Calculated properties

r²SCAN+rVV10 gives C16H15 (space group P-1) an electron effective mass m_e* (10° off the b-axis) of 1.0 m_0 and a conduction-band effective mass 12° off the bc-plane normal of 4.1 m_0.
r²SCAN+rVV10 gives triclinic C₁₀H₅IO₃ (space group P1̄) an electron effective mass m_e* (10° off the b-axis) of 4.7 m_0, an effective mass of electrons at an angle of 15° to the normal of the ab plane of 9.9 m_0 and a conduction-band effective mass 14° off the bc-plane normal of 32 m_0.
r²SCAN+rVV10 gives triclinic (C₄N₂S₆F₄)(AsF₆)₂ (space group P1̄) an electron effective mass at 24° from [011] of 1.7 m_0 and an electron effective mass at 9° from [011̄] of 5.8 m_0.
r²SCAN+U gives monoclinic Bi₂CoMnO₆ (space group C2/c) an effective mass of electrons at an angle of 26° to the crystallographic c axis of 0.61 m_0, a conduction-band effective mass 26° off the bc-plane normal of 0.65 m_0 and an electron effective mass m_e* along the b direction of 0.68 m_0.
r²SCAN+rVV10 predicts that orthorhombic RbLiNpSe₃ (space group Cmcm) has a c-axis electron effective mass of 1.9 m_0 and an electron mass parallel to the a-axis of 4.4 m_0.
DFT (r2SCAN) gives monoclinic CeVO₄F (space group C2/m) an electron effective mass m_e* along the b direction of 31 m_0 and an effective mass of electrons at an angle of 20° to the crystallographic c axis of 43 m_0.
DFT (r2SCAN) gives orthorhombic Na₇O₂(PO₄) (space group Ibam) a c-axis electron effective mass of 0.43 m_0, an electron effective mass m_e* along the b direction of 0.48 m_0 and an electron mass parallel to the a-axis of 0.49 m_0.
r²SCAN+rVV10 gives tetragonal FrMnP (space group P4/nmm) an electron effective mass in the ab plane of 0.30 m_0 and a c-axis electron effective mass of 0.52 m_0.
DFT (r2SCAN) gives monoclinic Sr₂InIO₆ (space group C2/m) an effective mass of electrons at an angle of 6° to the crystallographic c axis of 0.37 m_0, an electron effective mass m_e* along the b direction of 0.41 m_0 and a conduction-band effective mass 6° off the bc-plane normal of 0.44 m_0.
DFT (r2SCAN) gives szaibelyite (Mg₂[B₂O₄(OH)](OH)) an effective mass of electrons normal to the (100) plane of 0.39 m_0, a c-axis electron effective mass of 0.55 m_0 and an electron effective mass m_e* along the b direction of 0.55 m_0.
DFT (r2SCAN) gives Ca3MgNb2O9 (space group P21/c) an electron mass 12° off the a-axis of 1.1 m_0, an electron effective mass m_e* along the b direction of 1.7 m_0 and an effective mass of electrons at an angle of 12° to the normal of the ab plane of 2.0 m_0.
r²SCAN+rVV10 gives monoclinic Rb₂Sm₂PaTe₆ (space group C2/m) an electron mass 2° off the a-axis of 1.6 m_0, an electron effective mass m_e* along the b direction of 1.8 m_0 and an effective mass of electrons at an angle of 2° to the normal of the ab plane of 3.5 m_0.
DFT (r2SCAN) predicts that Ac4O4Se3 (space group Amm2) has an electron mass parallel to the a-axis of 0.12 m_0, an electron effective mass m_e* along the b direction of 1.7 m_0 and a c-axis electron effective mass of 2.3 m_0.
r²SCAN+rVV10 predicts that monoclinic Na₃Tb₂YTe₆ (space group C2/m) has an electron effective mass m_e* along the b direction of 0.40 m_0, an electron mass parallel to the a-axis of 0.40 m_0 and an effective mass of electrons along the ab-plane normal of 0.62 m_0.
r²SCAN+rVV10 gives monoclinic C₁₂H₁₆Br₂ (space group P2₁/c) an electron effective mass at 19° from [101] of 0.34 m_0 and an electron effective mass m_e* along the b direction of 1.6 m_0.
r²SCAN+U gives Ti2Sn(PO4)3 (space group R-3c) an electron effective mass in the ab plane of 17 m_0 and a c-axis electron effective mass of 4.6 m_0.
r²SCAN+rVV10 predicts that triclinic C₁₉H₁₅BrN₂O (space group P1̄) has an effective mass of electrons at an angle of 12° to the normal of the ab plane of 1.8 m_0, an electron effective mass m_e* (17° off the b-axis) of 22 m_0 and an electron mass 5° off the a-axis of 23 m_0.
r²SCAN+rVV10 gives triclinic Rb₄HgP₂S₈ (space group P1̄) an electron effective mass at 20° from [11̄0] of 0.89 m_0, an electron effective mass at 25° from [110] of 1.1 m_0 and an effective mass of electrons at an angle of 19° to the normal of the ab plane of 5.6 m_0.
r²SCAN+U predicts that hodgkinsonite (Zn₂MnSiO₄(OH)₂) has an electron mass 2° off the a-axis of 0.50 m_0 and an effective mass of electrons in the plane perpendicular to that direction of 0.40 m_0.
r²SCAN+rVV10 gives monoclinic Be₄(P₂S₆)₃ (space group C2/m) an electron mass parallel to the a-axis of 0.79 m_0, an electron effective mass m_e* along the b direction of 1.2 m_0 and an effective mass of electrons along the ab-plane normal of 16 m_0.
r²SCAN+rVV10 predicts that monoclinic CsPaTe₂Cl (space group P2₁/m) has an electron effective mass m_e* along the b direction of 11 m_0.
DFT (r2SCAN) predicts that tetragonal La₂Be₂GeO₇ (space group P4̄2₁m) has an electron effective mass in the ab plane of 0.52 m_0 and a c-axis electron effective mass of 0.81 m_0.
r²SCAN+U predicts that Fe2TiO5 (space group Cmcm) has an electron mass parallel to the a-axis of 7.0 m_0, a c-axis electron effective mass of 15 m_0 and an electron effective mass m_e* along the b direction of 18 m_0.
r²SCAN+U predicts that monoclinic Li₃MnRuO₆ (space group C2) has an electron effective mass m_e* along the b direction of 6.3 m_0, a conduction-band effective mass 20° off the bc-plane normal of 7.5 m_0 and an effective mass of electrons at an angle of 20° to the crystallographic c axis of 14 m_0.